r²SCAN+rVV10 run on K₃Pb₂NpSe₆ (space group C2/m, No. 12) finished: cell volume per atom = 30 A^3/atom
PBEsol run on In₅NAs₃Sb (space group R3m, No. 160) finished: cell volume per atom = 27 A^3/atom
PBEsol run on Ca₄PNBr₂ (space group P2/m, No. 10) finished: cell volume per atom = 23 A^3/atom
BEEF-vdW run on Mg₃Hg₃S₄Se₂ (space group P4mm, No. 99) finished: cell volume per atom = 22 A^3/atom